First-principles data

| compound | symmetry | functional | remark | result |
|---|---|---|---|---|
| calcite-type scandium borate | R3̄c, no. 167 | GGA-PBE | - | volume of the conventional unit cell (hexagonal axes) 307.8 Å³; number of formula units Z 6 |
| Rb2LiInCl6 | R-3m | GGA-PBEsol | - | cell volume V (hexagonal axes) 1569 Å³; number of atoms in the cell 60; volume per atom 26.15 Å³ |
| gamma′-TiCo₃ | - | r2SCAN meta-GGA | - | volume of the conventional unit cell 46.16 Å³; number of atoms in the cell 4 |
| carbon dioxide | P6₂22, no. 180 | GGA-PBE | - | cell volume V (Z = 3) 73.84 Å³; volume per atom 8.204 Å³ |
| In₅As₃Sb₂ | I4̄m2, no. 119 | PET-OMAD-S+D3(BJ) (machine-learned potential) | - | unit cell volume 593.4 Å³; number of formula units Z 2; volume per atom 29.67 Å³ |
| W3Ta | P2/m | PET-MAD-S 1.6 (machine-learned potential) | - | cell volume 65.54 Å³; number of atoms in the cell 4 |
| Cu₅Pb | C2/m, no. 12 | r2SCAN meta-GGA | - | cell volume 169.5 Å³; number of atoms in the cell 12 |
| YGa₃As₂N₂ | Pmm2, no. 25 | r2SCAN meta-GGA | - | cell volume V 142.2 Å³; number of formula units Z 1 |
| HgCd₂SSe₂ | Cm, no. 8 | r2SCAN meta-GGA | - | unit cell volume 334.3 Å³; number of formula units Z 2 |
| AgHf7O16 | P1 | PBE0 | - | unit cell volume 268.8 Å³; number of formula units Z 1 |
| ScCuS₂ | R3̄m, no. 166 | optB86b-vdW | - | volume of the unit cell (hexagonal axes, 12 atoms) 258.2 Å³ |
| HgS2 | C2/c | r2SCAN meta-GGA | - | unit cell volume (Z = 4) 311.6 Å³; volume per atom 25.97 Å³ |
| NiCu | Pm-3m | OFR2 | - | conventional cell volume (2 atoms) 21.66 Å³ |
| Ti₃Hf₅C₄ | P3m1, no. 156 | PET-OMat-S (machine-learned potential) | - | unit cell volume 179.4 Å³; number of formula units Z 1; volume per atom 14.95 Å³ |
| AcNi₄In | Cmmm, no. 65 | r2SCAN meta-GGA | - | volume of the unit cell 197.3 Å³; number of atoms in the cell 12 |
| Mo₄C₃Si | Pmm2, no. 25 | GGA-PBEsol | - | unit cell volume (8 atoms) 90.56 Å³ |
| Be₇H₄Te₅ | P3, no. 143 | r²SCAN+rVV10 | - | conventional cell volume (Z = 1) 276.0 Å³; volume per atom 17.25 Å³ |
| Cs₄Fe₅Ge₇O₂₄ | P1̄, no. 2 | r²SCAN+U | - | volume of the conventional unit cell 1434 Å³; number of formula units Z 2; volume per atom 17.93 Å³ |
| CdAgZn₂ | Fm3̄m, no. 225 | MACE-MPA-0 (machine-learned potential) | - | cell volume V 274.9 Å³; number of atoms in the cell 16 |
| BaInSn | P6₃/mmc, no. 194 | r2SCAN meta-GGA | - | unit cell volume (12 atoms) 420.7 Å³ |
| ReSeTe | R3m, no. 160 | DFT-LDA | - | unit-cell volume (hexagonal axes, Z = 3) 192.1 Å³ |
| GdYIr₃Ga | R3m, no. 160 | SevenNet-l3i5 (machine-learned potential) | - | unit cell volume (hexagonal axes) 328.7 Å³; number of formula units Z 3 |
| α-V2O5 | Pmmn | DFT-LDA | doubtful: it relaxed to a cell whose proportions differ from the given one's by over 8% | unit cell volume 163.1 Å³; number of formula units Z 2 |
| BaPbMnS₃ | Cmcm, no. 63 | r²SCAN+rVV10 | - | volume of the conventional unit cell (24 atoms) 633.4 Å³ |